Simulation summary

monoclinic calcium dioxide (#15), F substitutional on O (F_O), in equilibrium with the phases into which the crystal would decompose
functional: r²SCAN with HSE06 band edges
formation energy in the +1 charge state with the Fermi level at the valence band maximum: 0.37 eV
formation energy in the 0 charge state with the Fermi level at the valence band maximum: 1.46 eV
formation energy in the -1 charge state with the Fermi level at the valence band maximum: 3.30 eV